Simulation summary

Within r2SCAN+rVV10, Cl6 K1 Rb2 Sb1 (Fm-3m, cubic) is found to have a volume of the conventional unit cell of 1349 Å³ and a number of formula units Z of 4.
Within DFT-r2SCAN, PdRh$_{3}$ (P4/mmm, tetragonal) is found to have a unit cell volume of 56.08 Å³ and a number of atoms in the cell of 4.